Computed values

Q: What does r²SCAN+U+rVV10 give for hexagonal Br1 I1 Ni1 [P6$_{3}$mc]?
A: The nearest neighbours (Ni–Br) is 2.61 Å and the nearest neighbours (Ni–I) is 2.71 Å.

Task: estimate the derived from DFT (r²SCAN) result for AlWO4 [C2/m].
Answer: band gap of the r2SCAN run from which G0W0 starts 1.39 eV

Task: estimate the r²SCAN+U result for orthorhombic Ce2 O5 Ra2 [Pbam].
Answer: field gradient Vzz (Ra) 25.1 ×10²¹ V/m² and field gradient's asymmetry (Ra) 0.32

Task: estimate the DFT (r2SCAN) result for monoclinic Au1 Cu2 Ge4 [C2/m].
Answer: states at Fermi level with spin-orbit coupling 0.36 per eV per atom